Computed values

According to r²SCAN, BaAgBiSe3 (P21/m) has a volume of the unit cell of 351.4 Å³, a number of atoms in the cell of 12 and a volume per atom of 29.29 Å³. At the r²SCAN level, LiMn2Al8 (P21/c) shows a volume of the unit cell (22 atoms) of 344.7 Å³ and a volume per atom of 15.67 Å³. At the r²SCAN level, RuP8 (C2/m) shows a volume of the unit cell (18 atoms) of 303.1 Å³ and a volume per atom of 16.84 Å³. At the GGA-PBEsol level, FeNiTlTe2 (F222) shows a volume of the unit cell (20 atoms) of 446.3 Å³ and a volume per atom of 22.31 Å³. According to MACE-MPA-0 (machine-learned potential), CoIrSi (P63/mmc) has a volume of the unit cell (Z = 2) of 73.32 Å³. According to r²SCAN, Hf2CSb (P63/mmc) has a volume of the unit cell of 138.7 Å³ and a number of formula units Z of 2. At the HSE level, Ag2O (argentous oxide) (P42/mnm) shows a volume of the unit cell (6 atoms) of 96.67 Å³. According to r²SCAN, Pt4Pd3Si (I4/mmm) has a volume of the unit cell of 235.4 Å³ and a number of atoms in the cell of 16. According to HSE, Zn7S4TeSe2 (Cm) has a volume of the unit cell of 616.2 Å³ and a number of formula units Z of 2. At the GGA-PBE level, TaSi2N4 (P-6m2) shows a volume of the unit cell (7 atoms) of 89.25 Å³. At the r²SCAN level, LuMg2SbO6 (R3) shows a volume of the unit cell (hexagonal axes, 30 atoms) of 344.1 Å³. At the r²SCAN+D3(BJ) level, δ-GaSe (P63mc) shows a volume of the unit cell of 392.9 Å³, a number of atoms in the cell of 16 and a volume per atom of 24.56 Å³. According to GGA-PBEsol, CaAl2Si2O8 (CAS2) (P-3) has a volume of the unit cell of 166.7 Å³, a number of atoms in the cell of 13 and a volume per atom of 12.83 Å³. At the DFT-LDA level, Al2NP (P3m1) shows a volume of the unit cell (4 atoms) of 58.33 Å³ and a volume per atom of 14.58 Å³. According to DFT-LDA, BeAlSiO4(OH) (P21/c) has a volume of the unit cell of 303.8 Å³, a number of atoms in the cell of 36 and a volume per atom of 8.440 Å³. According to SevenNet-0 (machine-learned potential), ordered CoGe0.625Si0.375 (R3) has a volume of the unit cell (hexagonal axes, 48 atoms) of 568.7 Å³. According to r²SCAN, BaPdLiZn (R3m) has a volume of the unit cell (hexagonal axes, Z = 3) of 293.6 Å³. At the PBEsol+SOC level, PtAlSn (F-43m) shows a volume of the unit cell (Z = 4) of 232.6 Å³. According to r²SCAN, Zr15VSi16 (Cm) has a volume of the unit cell of 1114 Å³ and a number of atoms in the cell of 64. At the r²SCAN level, Hg2Zn2Se3Te (C2) shows a volume of the unit cell of 436.9 Å³ and a number of atoms in the cell of 16. According to r²SCAN+U, Ag3Mn2Sb3O12 (R3) has a volume of the unit cell (hexagonal axes, 60 atoms) of 769.2 Å³. According to PBE+D3(BJ), WSSe (P-3m1) has a volume of the unit cell of 111.4 Å³, a number of atoms in the cell of 6 and a volume per atom of 18.57 Å³. At the r²SCAN level, HfNb2Re (Fm-3m) shows a volume of the unit cell of 280.3 Å³ and a number of formula units Z of 4. At the r²SCAN level, InSbP2O8 (C2/m) shows a volume of the unit cell of 354.8 Å³ and a number of formula units Z of 2. At the r²SCAN+U level, Ca2FeCrO5 (Ima2) shows a volume of the unit cell (36 atoms) of 438.5 Å³ and a volume per atom of 12.18 Å³. According to EAM (force field), Ti6MoNi (I4/mmm) (remark: doubtful: it relaxed to a cell whose proportions differ from the given one's by over 8%) has a volume of the unit cell (Z = 2) of 266.5 Å³. According to r²SCAN, Ti9C4 (P31m) has a volume of the unit cell (13 atoms) of 175.6 Å³. According to r²SCAN, NiScON (P4/mmm) has a volume of the unit cell of 40.84 Å³, a number of atoms in the cell of 4 and a volume per atom of 10.21 Å³. At the r²SCAN+rVV10 level, SrCaLaBiO6 (P21) shows a volume of the unit cell of 294.8 Å³ and a number of formula units Z of 2. According to r²SCAN+rVV10, C6H8Br2O2S (P-1) has a volume of the unit cell of 904.4 Å³ and a number of atoms in the cell of 76. According to r²SCAN, SrNi3Au2 (P6/mmm) has a volume of the unit cell (Z = 1) of 102.3 Å³ and a volume per atom of 17.05 Å³. According to r²SCAN+rVV10, C13H11NO4 (P-1) has a volume of the unit cell (Z = 2) of 532.4 Å³.